Simulation summary

Q: What does PBEsol give for the (113) surface of Zr3NbN2 (Amm2)?
A: The specific surface energy is 2.44 J/m^2.

Q: What does r²SCAN give for the (01-13) surface of AgScSe2 (P3m1) (remark: perhaps lowered by a distortion)?
A: The specific surface energy is 0.44 J/m^2.

Task: estimate the r2SCAN+rVV10 result for GeS2(100) (P2_1/c).
Answer: specific surface energy 0.12 J/m^2

Q: What does r2SCAN+rVV10 give for LiHg2GaS4(100) (I-4)?
A: The specific surface energy is 0.62 J/m^2.